Q: What does r²SCAN give for SrIr2O6 (space group P-31m)?
A: The formation energy is -1.4 eV atom⁻¹.

Q: What does r²SCAN give for Cd4SnSe5 (space group Imm2)?
A: The formation energy is -0.6 eV atom⁻¹.

Task: estimate the r2SCAN+rVV10 result for Ba5Sn2P6 (space group Pbam).
Answer: formation energy -1.1 eV atom⁻¹

Task: estimate the SevenNet-l3i5 (machine-learned potential) result for Pb4ZnSeTe4 (space group I4/mmm).
Answer: formation energy -0.4 eV atom⁻¹

Task: estimate the r²SCAN result for BaZnSn3 (space group I4mm).
Answer: formation energy -0.4 eV atom⁻¹

Q: What does r²SCAN give for ZnAl3O5 (space group P63mc)?
A: The formation energy is -2.7 eV atom⁻¹.

Task: estimate the r²SCAN result for Mo4C2SiGe (space group P-6m2).
Answer: formation energy -0.1 eV atom⁻¹

As measured, TeO3 (R-3c) has a formation enthalpy of -352 kJ/mol, or -0.911 eV/atom.
Q: What does r²SCAN give for TeO3 (space group Pm-3m) (no spin)?
A: The formation energy is -0.7 eV atom⁻¹.

Task: estimate the RPA@r2SCAN result for LaO2 (space group P42/mnm) (remark: doubtful: a missing or small moment may come from starting with too little spin, or none).
Answer: formation energy -2.6 eV atom⁻¹

Task: estimate the optB88-vdW result for YRhAuIn (space group Pmmm).
Answer: formation energy -0.6 eV atom⁻¹

Q: What does r²SCAN give for Y5Rh2Sb (space group I4/mcm)?
A: The formation energy is -0.8 eV atom⁻¹.

Task: estimate the r2SCAN+rVV10 result for Cu2CdSiSeS3 (space group Cm).
Answer: formation energy -0.6 eV atom⁻¹

Q: What does r²SCAN give for KTl2ReF8 (space group P2/m)?
A: The formation energy is -2.3 eV atom⁻¹.

Task: estimate the SCAN result for AlPS2Se2 (space group C2) (remark: doubtful: it includes the strain energy of another functional's geometry).
Answer: formation energy -0.6 eV atom⁻¹

Task: estimate the PBEsol result for La6As2SbP3 (space group C2/m).
Answer: formation energy -1.5 eV atom⁻¹

Task: estimate the r²SCAN result for Hf2Ni2Ir2ZnAl (space group P-4m2).
Answer: formation energy -0.7 eV atom⁻¹